First-principles data

formula; symmetry; functional; remark; result
V5Mn6Si; Cmmm; PBEsol; -; magnetic moment 0.64 μB per formula unit
MnFePd6; P4/mmm; PBEsol; -; magnetic moment 8.75 μB/formula unit
Y6CdTcSi8O28; P1; r²SCAN; the magnetic order is undecided; net magnetic moment 3.00 μB/formula unit
MnAu2Ga; Fm-3m; AM05; another spin order may be lower; magnetic moment per formula unit 4.02 μB